Calculated properties

Ni2CuZn (P4/mmm)
functional: r2SCAN meta-GGA
density of states at the Fermi energy: 0.59 per eV per atom

Zr4Ti2Zn3C3 (C2/c)
functional: r2SCAN meta-GGA
density of states at the Fermi energy: 0.54 per eV per atom

SrMgGaGe2 (I-4m2)
functional: r2SCAN meta-GGA
density of states at the Fermi energy: 0.33 per eV per atom

Y3Bi2Se (P-3m1)
functional: r²SCAN+rVV10
density of states at the Fermi energy: 0.28 per eV per atom

Sc3Mg2Pd4 (P-3m1)
functional: r2SCAN meta-GGA
density of states at the Fermi energy: 0.78 per eV per atom

YZrRu2 (Fm-3m)
functional: r2SCAN meta-GGA
density of states at the Fermi energy: 0.40 per eV per atom

BaAlSi2 (Pnma)
functional: r2SCAN meta-GGA
density of states at the Fermi energy: 0.19 per eV per atom

CaPdAu3 (Cmcm)
functional: r2SCAN meta-GGA
density of states at the Fermi energy: 0.34 per eV per atom

Nb2Ru5GaSi2 (P4/mbm)
functional: r2SCAN meta-GGA
density of states at the Fermi energy: 0.29 per eV per atom

Ca3Pd2Ge2 (Pbcm)
functional: r2SCAN meta-GGA
density of states at the Fermi energy: 0.33 per eV per atom

Ti2MoCo (P4/mmm)
functional: r2SCAN meta-GGA
density of states at the Fermi energy: 0.79 per eV per atom

MnRu2Ir5 (I4/mmm)
functional: r2SCAN meta-GGA
density of states at the Fermi energy: 0.78 per eV per atom

Sr2AuIn3 (Fmmm)
functional: r2SCAN meta-GGA
density of states at the Fermi energy: 0.40 per eV per atom

Na2PaPuSe4 (P2/m)
functional: r²SCAN+rVV10
density of states at the Fermi energy: 0.41 per eV per atom

LaCo3 (Pmmn)
functional: r2SCAN meta-GGA
density of states at the Fermi energy: 0.57 per eV per atom

La2ZrPt3Si4 (P-4m2)
functional: r2SCAN meta-GGA
density of states at the Fermi energy: 0.37 per eV per atom

CuPtO4 (P2_1/c)
functional: r²SCAN+U
density of states at the Fermi energy: 0.19 per eV per atom

Sr2Zn4In3Al (P-4m2)
functional: r2SCAN meta-GGA
density of states at the Fermi energy: 0.37 per eV per atom

MnTaTe5 (Cmcm)
functional: r²SCAN+rVV10
density of states at the Fermi energy: 0.20 per eV per atom

Cu2RhGe (Fmmm)
functional: r2SCAN meta-GGA
density of states at the Fermi energy: 0.52 per eV per atom

V13Mo3 (Amm2)
functional: r2SCAN meta-GGA
density of states at the Fermi energy: 1.22 per eV per atom

YAuAl4 (Cmcm)
functional: r2SCAN meta-GGA
density of states at the Fermi energy: 0.27 per eV per atom

MgZr2Au3 (P4/mmm)
functional: r2SCAN meta-GGA
density of states at the Fermi energy: 0.55 per eV per atom

NiCu2Au4 (I4/mmm)
functional: r2SCAN meta-GGA
density of states at the Fermi energy: 0.39 per eV per atom

La2Pd4ZnGe3 (P-4m2)
functional: r2SCAN meta-GGA
density of states at the Fermi energy: 0.52 per eV per atom

Zr2Co4P3 (P-62m)
functional: r2SCAN meta-GGA
density of states at the Fermi energy: 0.37 per eV per atom

Ta3CuAl2C (Fd-3m)
functional: r2SCAN meta-GGA
density of states at the Fermi energy: 0.33 per eV per atom

AsTe3 (Cmmm)
functional: r²SCAN+rVV10
density of states at the Fermi energy: 0.53 per eV per atom

Sc2AsTe (P63/mmc)
functional: r2SCAN meta-GGA
density of states at the Fermi energy: 0.54 per eV per atom

YCu11Si (C2/m)
functional: r2SCAN meta-GGA
density of states at the Fermi energy: 0.34 per eV per atom

Cr3Ni2Rh6 (P-1)
functional: r2SCAN meta-GGA
density of states at the Fermi energy: 1.00 per eV per atom

Ni2HfSi (P6_3/mmc)
functional: r2SCAN meta-GGA
density of states at the Fermi energy: 0.66 per eV per atom